optB86b-vdW gives the strontium cadmium zinc silicide SrCdZn2Si2 (space group P-3m1, #164) a unit cell volume (Z = 1) of 122.4 Å³ and a volume per atom of 20.40 Å³.

PET-MAD-S 1.6+D3(BJ) (machine-learned potential) predicts that the indium iodide InI3 (space group P21/c, #14) has a cell volume V of 685.9 Å³ and a number of formula units Z of 4.

HSEsol predicts that intermetallic Ag2Cd2InGa (space group Pm, #6) has a unit-cell volume of 116.2 Å³ and a number of formula units Z of 1.

MS2 predicts that RbLi2SbBr6 (space group R-3, #148) has a conventional cell volume (hexagonal axes) of 1030 Å³ and a number of formula units Z of 3.

r2SCAN+rVV10 predicts that CoAlCrBSe6 (space group P-1, #2) has a volume of the unit cell (20 atoms) of 397.6 Å³ and a volume per atom of 19.88 Å³.

LDA predicts that In3GaPSb3 (space group Pmm2, #25) has a conventional cell volume of 235.8 Å³ and a number of formula units Z of 1.

r2SCAN+rVV10 gives PbSbSeSF (space group C2/m, #12) a unit cell volume (Z = 4) of 478.4 Å³.

GFN1-xTB (tight binding) gives Ga3Al4P6As (space group R3m, #160) a unit-cell volume (hexagonal axes, Z = 3) of 925.0 Å³.